| Crystal | Space group | Functional | Result |
|---|---|---|---|
| TiCu₄Al | Cmmm, No. 65 | r2SCAN meta-GGA | average QTAIM charge of Ti 1.38 e; average QTAIM charge of Cu -0.72 e; average QTAIM charge of Al 1.51 e |
| MgTiTeO6 | P-31c | r2SCAN meta-GGA | average QTAIM charge of Mg 1.79 e; average QTAIM charge of Ti 2.36 e; average QTAIM charge of Te 3.45 e; average QTAIM charge of O -1.27 e |
| Tl₃Ce₃ScS₈ | R3̄m, No. 166 | r²SCAN+rVV10 | average QTAIM charge of Tl 0.63 e; average QTAIM charge of Ce 1.92 e; average QTAIM charge of Sc 1.89 e; average QTAIM charge of S -1.19 e |
| CaSc₂Au₄Al | R3̄m, No. 166 | r2SCAN meta-GGA | average QTAIM charge of Ca 1.40 e; average QTAIM charge of Sc 1.63 e; average QTAIM charge of Au -1.54 e; average QTAIM charge of Al 1.49 e |
| La₅B₂O₂N₄ | C2/m, No. 12 | r2SCAN meta-GGA | average QTAIM charge of La 1.74 e; average QTAIM charge of B 1.15 e; average QTAIM charge of O -1.46 e; average QTAIM charge of N -2.02 e |
| V₂MnPd₈ | C2/m, No. 12 | r2SCAN meta-GGA | average QTAIM charge of V 1.22 e; average QTAIM charge of Mn 0.95 e; average QTAIM charge of Pd -0.42 e |
| InAl₂CrS₆ | C2/c, No. 15 | r2SCAN meta-GGA | average QTAIM charge of In 1.50 e; average QTAIM charge of Al 2.35 e; average QTAIM charge of Cr 1.45 e; average QTAIM charge of S -1.28 e |
| Rb3Li2PbCl9 | P-3m1 | r²SCAN+rVV10 | average QTAIM charge of Rb 0.89 e; average QTAIM charge of Li 0.90 e; average QTAIM charge of Pb 1.76 e; average QTAIM charge of Cl -0.69 e |